First-principles data

| formula | space group | theory | volume [Å³/atom] |
|---|---|---|---|
| SrPd2Bi2 | #12 | r2SCAN+rVV10 | 26 |
| BiSbS | Cm | r2SCAN+rVV10 | 28 |
| GePN3 | #4 | r2SCAN | 12 |
| Na2HgF6 | #58 | r2SCAN | 16 |
| Sc2AlBN4 | #6 | MACE-MPA-0 (machine-learned potential) | 11 |
| Mg2AgGa3 | #25 | r2SCAN | 18 |
| La3Zn3Si | #44 | r2SCAN | 26 |
| SrCu2Al3 | #63 | r2SCAN | 18 |
| Hf3VPd12 | #123 | r2SCAN | 16 |
| RbSb(AsO4)2 | #147 | r2SCAN | 16 |
| double perovskite Sr2AlTaO6 | Fm-3m | vdW-DF-C09 | 12 |
| 2H-molybdenum(IV) selenide | - | r2SCAN+rVV10 | 21 |